Calculated properties

Within HSE06+BSE, C5FeO5 (C2/c) (at 4 GPa) is found to have an energy of the first bright exciton of 2.759 eV.
Within r2SCAN with spin–orbit coupling, n-type carriers in rubidium copper chloride (Rb2CuCl3) (Pnma) is found to have a Seebeck coefficient α for a doping density of 1e+18/cm³ at 900 K of -533 μV/K, a Seebeck coefficient α for a doping density of 1e+19/cm³ at 900 K of -336 μV/K and a Seebeck coefficient α for a doping density of 1e+20/cm³ at 900 K of -154 μV/K.
silver palladium platinum sulfide (AgPd6PtS8) (P-4) was studied in OFR2, where its net magnetization equals 0.00 μ_B/atom.
intermetallic MnCuGaAl (Pmmm) was studied in r2SCAN, where its J_s equals 0.64 T and its spin polarization P at the Fermi energy equals -26 %.